DFT results

RaGe4O9 [P321], neutral O vacancy, O-rich by r2SCAN -> energy of formation 3.73 eV
Mo3N6NbTi2 [R3, no. 146] by r2SCAN -> density of states within about 0.4 eV of the Fermi energy 0.342 states/eV per atom
Cr2O8RbSc [P-3m1, no. 164] by r2SCAN -> atomic volume 17.1 Å³/atom
TaNbIr2Ge2 [Pm] by r2SCAN -> enthalpy of formation -0.72 eV per atom
Bi2Se6Sn3 [R-3m, no. 166], hole transport by r2SCAN + spin-orbit coupling (remark: The undoped crystal's own electrons and holes change the coefficient by 10 μV/K or more up to 10¹⁹ per cm³ at 300 K, up to 10²⁰ at 600 K and up to 10²⁰ at 900 K, and the second set's often at heavier doping and lower temperature too. Those values hang on the overlap, and on giving electrons and holes the same relaxation time. r2SCAN can close a real gap. HSE06 gives these bands a gap of 0.06 eV) -> S at carrier concentration 1e+18 cm⁻³ and T = 300 K 110 μV K⁻¹, S at carrier concentration 1e+19 cm⁻³ and T = 300 K 135 μV K⁻¹, S at carrier concentration 1e+20 cm⁻³ and T = 300 K 137 μV K⁻¹, S at carrier concentration 1e+21 cm⁻³ and T = 300 K 31 μV K⁻¹
Ca3In7Ni2 [Cmmm, no. 65] by r2SCAN -> DOS at EF 0.43 per eV per atom
Mg2Ir5SnB2 [P4/mbm] by r2SCAN -> number of electrons in occupied 5d states per Ir atom 8.1, occupied Ir 5d band center relative to the Fermi level -3.43 eV, number of electrons in occupied 5s states per Sn atom 1.3, occupied Sn 5s band center relative to the Fermi level -9.33 eV, number of electrons in occupied 5p states per Sn atom 2.9, occupied Sn 5p band center relative to the Fermi level -4.98 eV
Al3Ga2Mg3 [P63/mmc, no. 194] by r2SCAN -> magnitude of e²qQ/h at the Al site 2.72 MHz, highest Al NQR frequency 0.781 MHz
Ge2Ni3Ru [Pmc21, no. 26] by r2SCAN -> calculated energy gap 0.00 eV
Au2In2Sr [I4/mmm, no. 139] by r2SCAN -> unscreened Drude plasma energy 6.05 eV, smallest principal Drude plasma energy ħω_p 5.40 eV, ħω of the lowest plasmon 10.05 eV, plasmonic figure of merit −ε′/ε″ at 633 nm 0.83, αs (opaque sample) 31 %, luminous transmittance T_lum for a 10 nm thin film 34 %
FeNdO3 [Pnma, no. 62] by r2SCAN+U (remark: 4f levels left out) -> calculated energy gap 2.69 eV [experiment: optical gap = 2.06 eV (orthorhombic)]
Fe5Ni4Pt4 [I4/m, no. 87], pressure: 8 GPa by PBEsol+DMFT -> largest long-lived d-shell local moment in the paramagnetic state 2.223 μ_B, largest unscreened (instantaneous) d-shell local moment 2.593 μ_B